With r2SCAN+U, we obtain for CrAsO4 (Imma) a vibrational entropy S_vib at T = 50 K of 4.2 J/(mol K), a vibrational entropy S_vib at T = 100 K of 19.2 J/(mol K), a vibrational entropy S_vib at T = 200 K of 58.8 J/(mol K), a vibrational entropy S_vib at T = 298 K of 95.4 J/(mol K), a vibrational entropy S_vib at T = 600 K of 180.0 J/(mol K) and a vibrational entropy S_vib at T = 1000 K of 250.8 J/(mol K).
With r2SCAN+U, we obtain for MoLaO4 (C2/c) a vibrational entropy S_vib at T = 50 K of 9.0 J/(mol K), a vibrational entropy S_vib at T = 100 K of 33.6 J/(mol K), a vibrational entropy S_vib at T = 200 K of 85.8 J/(mol K), a vibrational entropy S_vib at T = 298 K of 129.0 J/(mol K), a vibrational entropy S_vib at T = 600 K of 220.2 J/(mol K) and a vibrational entropy S_vib at T = 1000 K of 293.4 J/(mol K).
Calculations on AcSI (R-3m) with r2SCAN+rVV10 yield a vibrational entropy S_vib at T = 50 K of 25.2 J/(mol K), a vibrational entropy S_vib at T = 100 K of 57.3 J/(mol K), a vibrational entropy S_vib at T = 200 K of 100.8 J/(mol K), a vibrational entropy S_vib at T = 298 K of 129.0 J/(mol K), a vibrational entropy S_vib at T = 600 K of 180.0 J/(mol K) and a vibrational entropy S_vib at T = 1000 K of 218.1 J/(mol K).
Calculations on MgS (F-43m) with DFT (r2SCAN) yield a vibrational entropy S_vib at T = 50 K of 3.6 J/(mol K), a vibrational entropy S_vib at T = 100 K of 13.0 J/(mol K), a vibrational entropy S_vib at T = 200 K of 33.6 J/(mol K), a vibrational entropy S_vib at T = 298 K of 50.0 J/(mol K), a vibrational entropy S_vib at T = 600 K of 82.4 J/(mol K) and a vibrational entropy S_vib at T = 1000 K of 107.4 J/(mol K). In the lab, MgS (Fm-3m) shows a standard entropy of 50.4 J/(mol K) (298 K).
Calculations on SrScO4B (Pnma) with DFT (r2SCAN) yield a vibrational entropy S_vib at T = 50 K of 6.3 J/(mol K), a vibrational entropy S_vib at T = 100 K of 28.0 J/(mol K), a vibrational entropy S_vib at T = 200 K of 79.1 J/(mol K), a vibrational entropy S_vib at T = 298 K of 122.5 J/(mol K), a vibrational entropy S_vib at T = 600 K of 219.8 J/(mol K) and a vibrational entropy S_vib at T = 1000 K of 301.7 J/(mol K).
With r2SCAN+rVV10, we obtain for MgAg2GeSe4 (I-4) a vibrational entropy S_vib at T = 50 K of 68.0 J/(mol K), a vibrational entropy S_vib at T = 100 K of 143.2 J/(mol K), a vibrational entropy S_vib at T = 200 K of 253.6 J/(mol K), a vibrational entropy S_vib at T = 298 K of 326.4 J/(mol K), a vibrational entropy S_vib at T = 600 K of 462.4 J/(mol K) and a vibrational entropy S_vib at T = 1000 K of 563.2 J/(mol K).
Calculations on SrTiSi2O7 (Cmcm) with DFT (r2SCAN) yield a vibrational entropy S_vib at T = 50 K of 12 J/(mol K), a vibrational entropy S_vib at T = 100 K of 48 J/(mol K), a vibrational entropy S_vib at T = 200 K of 125 J/(mol K), a vibrational entropy S_vib at T = 298 K of 191 J/(mol K), a vibrational entropy S_vib at T = 600 K of 342 J/(mol K) and a vibrational entropy S_vib at T = 1000 K of 470 J/(mol K).
With r2SCAN+U, we obtain for U2O9P2 (Cmce) a vibrational entropy S_vib at T = 50 K of 25 J/(mol K), a vibrational entropy S_vib at T = 100 K of 82 J/(mol K), a vibrational entropy S_vib at T = 200 K of 185 J/(mol K), a vibrational entropy S_vib at T = 298 K of 266 J/(mol K), a vibrational entropy S_vib at T = 600 K of 447 J/(mol K) and a vibrational entropy S_vib at T = 1000 K of 599 J/(mol K).
With DFT (r2SCAN), we obtain for Li6Si2O7 (P-421m) a vibrational entropy S_vib at T = 50 K of 6 J/(mol K), a vibrational entropy S_vib at T = 100 K of 36 J/(mol K), a vibrational entropy S_vib at T = 200 K of 123 J/(mol K), a vibrational entropy S_vib at T = 298 K of 210 J/(mol K), a vibrational entropy S_vib at T = 600 K of 417 J/(mol K) and a vibrational entropy S_vib at T = 1000 K of 594 J/(mol K).
With DFT (r2SCAN), we obtain for IrTiBaO6 (P312) a vibrational entropy S_vib at T = 50 K of 24.3 J/(mol K), a vibrational entropy S_vib at T = 100 K of 63.9 J/(mol K), a vibrational entropy S_vib at T = 200 K of 138.6 J/(mol K), a vibrational entropy S_vib at T = 298 K of 201.6 J/(mol K), a vibrational entropy S_vib at T = 600 K of 336.6 J/(mol K) and a vibrational entropy S_vib at T = 1000 K of 445.5 J/(mol K).
With r2SCAN+U, we obtain for VNaRb2F6 (R-3m) a vibrational entropy S_vib at T = 50 K of 30 J/(mol K), a vibrational entropy S_vib at T = 100 K of 96 J/(mol K), a vibrational entropy S_vib at T = 200 K of 211 J/(mol K), a vibrational entropy S_vib at T = 298 K of 294 J/(mol K), a vibrational entropy S_vib at T = 600 K of 457 J/(mol K) and a vibrational entropy S_vib at T = 1000 K of 582 J/(mol K).
Calculations on Cs2VO(P2O7) (Pnma) with r2SCAN+U yield a vibrational entropy S_vib at T = 50 K of 58 J/(mol K), a vibrational entropy S_vib at T = 100 K of 127 J/(mol K), a vibrational entropy S_vib at T = 200 K of 233 J/(mol K), a vibrational entropy S_vib at T = 298 K of 316 J/(mol K), a vibrational entropy S_vib at T = 600 K of 495 J/(mol K) and a vibrational entropy S_vib at T = 1000 K of 646 J/(mol K).